DFT results

Within rVV10, a sheet of HfZrVS6 (space group P312) (2 layers) is found to have a cleavage energy Ecl of 0.42 J m-2.
Within GGA-PBEsol, Hf3Sc2In3 (space group Immm) is found to have a bulk elastic modulus of 96 GPa.
A P-for-N substitution (PN) in melt-quenched amorphous SiN1.333 (averaged over sites) was studied in r²SCAN (remark: the same calculation in HSE06 failed its lab check in oxides; a learned potential made the glass), where its charge-state transition level (0/+) referenced to the VBM equals 0.53 eV and its charge-state transition level (-/0) referenced to the VBM equals 2.49 eV.
Within r²SCAN, NbWIr6 (space group P-6m2) (remark: metallic, and in good metals electrons carry most of the heat) is found to have a carrier thermal conductivity at room temperature according to the Wiedemann–Franz law of 51 W/(m·K), a Pugh's ductility index (B/G) of 1.75, a vl of 5.59 km/s, a transverse wave speed cT of 3.19 km/s, an average speed of sound of 3.54 km/s, a TD of 431 K and a κ_min of 1.1 W/(m·K).
KUS3 (space group Pm-3m) was studied in r2SCAN+rVV10, where its average atomic basin volume of potassium from Bader analysis equals 23.0 Å3, its average atomic basin volume of uranium from Bader analysis equals 18.1 Å3 and its average atomic basin volume of sulfur from Bader analysis equals 32.4 Å3.
Within r²SCAN, NaTc3As2 (space group P6/mmm) is found to have a largest atomic magnetic moment of 1.11 μB, a saturation magnetization of 0.00 T, a magnitude of the spin polarisation P at the Fermi energy of 0.00 % and an energy advantage of parallel spin alignment over the best alternative arrangement of -30 meV per magnetic atom.
Pd5InSe2 (space group I4/mmm) was studied in r2SCAN+rVV10, where its electron occupation of the 4d subshell per palladium atom equals 9.2, its DOS-weighted average of E − EF over occupied Pd 4d states equals -2.99 eV, its electron occupation of the 5s subshell per indium atom equals 1.2, its DOS-weighted average of E − EF over occupied In 5s states equals -5.79 eV, its electron occupation of the 5p subshell per indium atom equals 1.9 and its DOS-weighted average of E − EF over occupied In 5p states equals -3.89 eV.
Within r2SCAN+rVV10, CsGdZnSe3 (space group Cmcm) (temperature: 600 K) is found to have a median free path ℓ of the phonons that carry heat of 6.8 nm, a median group velocity vg of the heat carriers of 1.5 km/s and a median τ of heat-carrying phonons of 4.8 ps.